Formula	Space group	System	Method	Remark	Result
NaTaSeS	P6₃mc	-	hybrid DFT (HSE06)	-	theoretical E_g^dir 1.82 eV; bandgap calculated with spin–orbit coupling (SOC) 0.91 eV; theoretical SOC-corrected minimum direct gap 1.78 eV
vacancy-ordered double perovskite Cs2TeBr6	Fm-3m	-	r²SCAN and r²SCAN+rVV10	-	optical dielectric constant 3.96; ε_ionic 3.23; real part of the refractive index 1.99; refractive index anisotropy (Δn) 0.000; below-gap reflectance 0.110; electronic dipole polarizability 38.1 Å³ per formula unit
CsPaMoO₆	Imma	-	r²SCAN shifted to the HSE06 gap	-	zero-frequency electronic refractive index 2.18; optical dielectric constant 4.75; n at 589 nm 2.31; long-wavelength birefringence 0.019; refractive-index anisotropy at 589 nm 0.041; lowest photon energy with direct absorption coefficient α_dir ≥ 1 μm⁻¹ 3.19 eV
Al6As5Sb	Pm	-	hybrid DFT (HSE06)	doubtful: it includes the strain energy of another functional's geometry	heat of formation -0.56 eV per atom
LaIrAs₂	R3̄m	-	DFT (r2SCAN)	-	As NQCC (absolute value) 14.1 MHz; frequency of the uppermost As NQR line 7.03 MHz
LaYTe2O2	Aea2	-	DFT-PBEsol	-	heat of formation -2.38 eV per atom
ScMg2Ir2	Cmmm	-	DFT (r2SCAN)	-	interband imaginary permittivity ε″ at 3 eV 9.5; interband imaginary permittivity ε″ at 5 eV 9.2
CaNpF6	Fm-3m	237Np Mössbauer spectrum	DFT (r2SCAN)	-	Np isomer shift δ (vs. NpAl₂) -6 mm/s; e²qQ for Np 0.00 mm/s